Q: What does MACE-MPA-0+D3(BJ) (machine-learned potential) give for ZrTiO4 (P21)?
A: The unit-cell volume (12 atoms) is 130.0 Å³ and the volume per atom is 10.84 Å³.